DFT results

At the r²SCAN level, K3Th2NpN6 (C2/m, No. 12) shows a theoretical smallest direct gap including spin–orbit coupling (SOC) of 0.66 eV. According to r²SCAN, Ta2CoRhSn2 (Pm, No. 6) has a theoretical smallest direct gap including spin–orbit coupling (SOC) of 1.06 eV. At the r²SCAN level, Sr2Ag2TeSF2 (P4mm, No. 99) shows a theoretical smallest direct gap including spin–orbit coupling (SOC) of 1.29 eV. According to r2SCAN+rVV10, Ra2Po3 (P-1, No. 2) has a theoretical smallest direct gap including spin–orbit coupling (SOC) of 0.73 eV. According to r²SCAN, Pb2ZnTeO6 (C2/m) has a theoretical smallest direct gap including spin–orbit coupling (SOC) of 2.47 eV. At the r2SCAN+rVV10 level, C6H16N2O6P2Pb (C2/c, No. 15) shows a theoretical smallest direct gap including spin–orbit coupling (SOC) of 3.82 eV. According to r2SCAN+rVV10, LiBa2PaS5 (Cmc2_1, No. 36) has a theoretical smallest direct gap including spin–orbit coupling (SOC) of 1.45 eV. At the r2SCAN+rVV10 level, C18H12CuIN6S2 (P-1) shows a theoretical smallest direct gap including spin–orbit coupling (SOC) of 0.97 eV. According to r²SCAN, TlInSiF6 (P3m1) has a theoretical smallest direct gap including spin–orbit coupling (SOC) of 4.02 eV.